{"compound": "Rb₂Zn(H₂P₂O₇)₂·2H₂O", "space_group": "P1̄", "method": "r2SCAN", "Rb RMS displacement per axis at 0 K [Å]": 0.056, "Zn RMS displacement per axis at 0 K [Å]": 0.047, "H RMS displacement per axis at 0 K [Å]": 0.131, "P RMS displacement per axis at 0 K [Å]": 0.047, "O RMS displacement per axis at 0 K [Å]": 0.068}
{"compound": "K₄P₂O₆·4H₂O", "space_group": "Cc", "method": "r2SCAN", "K RMS displacement per axis at 0 K [Å]": 0.065, "H RMS displacement per axis at 0 K [Å]": 0.134, "P RMS displacement per axis at 0 K [Å]": 0.048, "O RMS displacement per axis at 0 K [Å]": 0.074}
{"compound": "Li₂Sr₆Cr₂ON₈", "space_group": "P1̄", "method": "r2SCAN", "Li RMS displacement per axis at 0 K [Å]": 0.078, "Sr RMS displacement per axis at 0 K [Å]": 0.041, "Cr RMS displacement per axis at 0 K [Å]": 0.036, "O RMS displacement per axis at 0 K [Å]": 0.068, "N RMS displacement per axis at 0 K [Å]": 0.059}
{"compound": "Ba₃P₄", "space_group": "Fdd2", "method": "r2SCAN+rVV10", "Ba RMS displacement per axis at 0 K [Å]": 0.041, "P RMS displacement per axis at 0 K [Å]": 0.055}
{"compound": "Cu₄PtO₅", "space_group": "P2/m", "method": "r2SCAN", "Cu RMS displacement per axis at 0 K [Å]": 0.040, "Pt RMS displacement per axis at 0 K [Å]": 0.028, "O RMS displacement per axis at 0 K [Å]": 0.052}
{"compound": "TiFeAl2", "space_group": "F-43m", "method": "r2SCAN", "Ti RMS displacement per axis at 0 K [Å]": 0.042, "Fe RMS displacement per axis at 0 K [Å]": 0.043, "Al RMS displacement per axis at 0 K [Å]": 0.050}
{"compound": "BaCu₂Ga", "space_group": "R3̄m", "method": "r2SCAN", "Ba RMS displacement per axis at 0 K [Å]": 0.045, "Cu RMS displacement per axis at 0 K [Å]": 0.048, "Ga RMS displacement per axis at 0 K [Å]": 0.049}
{"compound": "SrZrWO₆", "space_group": "P3̄1c", "method": "r2SCAN", "Sr RMS displacement per axis at 0 K [Å]": 0.043, "Zr RMS displacement per axis at 0 K [Å]": 0.039, "W RMS displacement per axis at 0 K [Å]": 0.031, "O RMS displacement per axis at 0 K [Å]": 0.058}
{"compound": "CaCr₂Se₄", "space_group": "P2/m", "method": "r2SCAN", "Ca RMS displacement per axis at 0 K [Å]": 0.054, "Cr RMS displacement per axis at 0 K [Å]": 0.042, "Se RMS displacement per axis at 0 K [Å]": 0.041}
{"compound": "SrGeOSe₂", "space_group": "P2₁2₁2₁", "method": "r2SCAN", "Sr RMS displacement per axis at 0 K [Å]": 0.049, "Ge RMS displacement per axis at 0 K [Å]": 0.040, "O RMS displacement per axis at 0 K [Å]": 0.059, "Se RMS displacement per axis at 0 K [Å]": 0.048}
{"compound": "NiRhF6", "space_group": "R-3", "method": "r2SCAN+U", "Ni RMS displacement per axis at 0 K [Å]": 0.041, "Rh RMS displacement per axis at 0 K [Å]": 0.033, "F RMS displacement per axis at 0 K [Å]": 0.061}
{"compound": "Ag₂FeInO₄", "space_group": "P3̄m1", "method": "r2SCAN+U", "Ag RMS displacement per axis at 0 K [Å]": 0.044, "Fe RMS displacement per axis at 0 K [Å]": 0.042, "In RMS displacement per axis at 0 K [Å]": 0.033, "O RMS displacement per axis at 0 K [Å]": 0.054}
{"compound": "epsilon-Ag₃Sn", "space_group": "Pmmn", "method": "r2SCAN", "Ag RMS displacement per axis at 0 K [Å]": 0.045, "Sn RMS displacement per axis at 0 K [Å]": 0.041}
{"compound": "CaMoSbO6", "space_group": "C2/c", "method": "r2SCAN+U", "Ca RMS displacement per axis at 0 K [Å]": 0.051, "Mo RMS displacement per axis at 0 K [Å]": 0.035, "Sb RMS displacement per axis at 0 K [Å]": 0.033, "O RMS displacement per axis at 0 K [Å]": 0.057}
{"compound": "ZrVSi", "space_group": "P4/nmm", "method": "r2SCAN", "Zr RMS displacement per axis at 0 K [Å]": 0.033, "V RMS displacement per axis at 0 K [Å]": 0.039, "Si RMS displacement per axis at 0 K [Å]": 0.045}
{"compound": "Pd₅AgP", "space_group": "P4/mmm", "method": "r2SCAN", "Pd RMS displacement per axis at 0 K [Å]": 0.037, "Ag RMS displacement per axis at 0 K [Å]": 0.037, "P RMS displacement per axis at 0 K [Å]": 0.048}
{"compound": "MgIn", "space_group": "P4/mmm", "method": "r2SCAN", "Mg RMS displacement per axis at 0 K [Å]": 0.068, "In RMS displacement per axis at 0 K [Å]": 0.045}
{"compound": "SrAu₂O₄", "space_group": "I4₁/a", "method": "r2SCAN", "Sr RMS displacement per axis at 0 K [Å]": 0.040, "Au RMS displacement per axis at 0 K [Å]": 0.028, "O RMS displacement per axis at 0 K [Å]": 0.054}
{"compound": "orthorhombic LaInO3", "space_group": "Pnma", "method": "r2SCAN", "La RMS displacement per axis at 0 K [Å]": 0.034, "In RMS displacement per axis at 0 K [Å]": 0.032, "O RMS displacement per axis at 0 K [Å]": 0.060}
{"compound": "TiTaAl", "space_group": "P6₃/mmc", "method": "r2SCAN", "Ti RMS displacement per axis at 0 K [Å]": 0.041, "Ta RMS displacement per axis at 0 K [Å]": 0.028, "Al RMS displacement per axis at 0 K [Å]": 0.048}
{"compound": "FeRuTe₄", "space_group": "P2/m", "method": "r2SCAN", "Fe RMS displacement per axis at 0 K [Å]": 0.038, "Ru RMS displacement per axis at 0 K [Å]": 0.031, "Te RMS displacement per axis at 0 K [Å]": 0.032}
{"compound": "CdCr₂Se₄ spinel", "method": "r2SCAN", "Cd RMS displacement per axis at 0 K [Å]": 0.042, "Cr RMS displacement per axis at 0 K [Å]": 0.042, "Se RMS displacement per axis at 0 K [Å]": 0.041}
{"compound": "Y₂SiO₄(CO₃)", "space_group": "P1̄", "method": "r2SCAN", "Y RMS displacement per axis at 0 K [Å]": 0.035, "Si RMS displacement per axis at 0 K [Å]": 0.039, "C RMS displacement per axis at 0 K [Å]": 0.049, "O RMS displacement per axis at 0 K [Å]": 0.056}
{"compound": "LiMgAl₃H₁₂", "space_group": "P2₁/c", "method": "r2SCAN", "Li RMS displacement per axis at 0 K [Å]": 0.105, "Mg RMS displacement per axis at 0 K [Å]": 0.067, "Al RMS displacement per axis at 0 K [Å]": 0.069, "H RMS displacement per axis at 0 K [Å]": 0.164}
{"compound": "Lu(OH)₂Cl", "space_group": "P2₁/m", "method": "r2SCAN+rVV10", "Lu RMS displacement per axis at 0 K [Å]": 0.031, "O RMS displacement per axis at 0 K [Å]": 0.056, "H RMS displacement per axis at 0 K [Å]": 0.137, "Cl RMS displacement per axis at 0 K [Å]": 0.055}
{"compound": "Ag₃Zr₂F₁₄", "space_group": "P1̄", "method": "r2SCAN", "Ag RMS displacement per axis at 0 K [Å]": 0.040, "Zr RMS displacement per axis at 0 K [Å]": 0.036, "F RMS displacement per axis at 0 K [Å]": 0.074}
{"compound": "LiH₂AsO₄", "space_group": "Pna2₁", "method": "r2SCAN", "Li RMS displacement per axis at 0 K [Å]": 0.084, "H RMS displacement per axis at 0 K [Å]": 0.126, "As RMS displacement per axis at 0 K [Å]": 0.042, "O RMS displacement per axis at 0 K [Å]": 0.068}
{"compound": "NaCl-type LaP", "method": "r2SCAN+rVV10", "La RMS displacement per axis at 0 K [Å]": 0.035, "P RMS displacement per axis at 0 K [Å]": 0.052}
{"compound": "MgRuO4", "space_group": "P21/c", "method": "r2SCAN", "Mg RMS displacement per axis at 0 K [Å]": 0.051, "Ru RMS displacement per axis at 0 K [Å]": 0.032, "O RMS displacement per axis at 0 K [Å]": 0.054}
{"compound": "CsZn₄P₃", "space_group": "P4/mmm", "method": "r2SCAN", "Cs RMS displacement per axis at 0 K [Å]": 0.048, "Zn RMS displacement per axis at 0 K [Å]": 0.051, "P RMS displacement per axis at 0 K [Å]": 0.052}
{"compound": "YSc₂AlS₆", "space_group": "R3", "method": "r2SCAN", "Y RMS displacement per axis at 0 K [Å]": 0.041, "Sc RMS displacement per axis at 0 K [Å]": 0.047, "Al RMS displacement per axis at 0 K [Å]": 0.055, "S RMS displacement per axis at 0 K [Å]": 0.052}